1. BiFe$_{2}$SbO$_{8}$ (space group Immm): MACE-MPA-0 (machine-learned potential) volume of the conventional unit cell 290.1 Å³, number of formula units Z 2, volume per atom 12.09 Å³
2. Mo$_{8}$W$_{2}$Nb (space group C2/m): DFT (PBEsol) volume of the unit cell (22 atoms) 341.6 Å³
3. AuCo$_{2}$Ti$_{6}$C$_{6}$ (space group Cmme): r2SCAN meta-GGA conventional cell volume 655.8 Å³, number of formula units Z 4
4. Mo$_{2}$NbS$_{3}$Se$_{3}$ (space group P3m1): optB88-vdW unit cell volume (Z = 1) 182.2 Å³
5. AlScY$_{2}$N$_{4}$ (space group P2/m): PET-OMAD-S+D3(BJ) (machine-learned potential) cell volume V 94.08 Å³, number of atoms in the cell 8
6. InCu$_{5}$F$_{8}$ (space group I$\bar{4}$): DFT (PBEsol) (remark: doubtful) cell volume V 354.8 Å³, number of atoms in the cell 28
7. IrNiBaAs$_{2}$ (space group F222): DFT (PBEsol) unit cell volume (20 atoms) 403.2 Å³
8. HfSiS (space group P4/nmm): PBE+D3(BJ) conventional cell volume 97.02 Å³, number of atoms in the cell 6, volume per atom 16.17 Å³
9. Ta2Co3Ni (space group R-3m): DFT (PBEsol) unit cell volume (hexagonal axes, Z = 3) 220.8 Å³
10. fluorite-type Sn$_{2}$Pt: rMS-RPBEl cell volume V 270.5 Å³, number of formula units Z 4
11. Pt$_{6}$FeTa (space group P4/mmm): r2SCAN meta-GGA cell volume V 121.3 Å³, number of atoms in the cell 8
12. SnGe$_{2}$ (space group I4/mmm): DFT (PBE) unit cell volume 132.2 Å³, number of formula units Z 2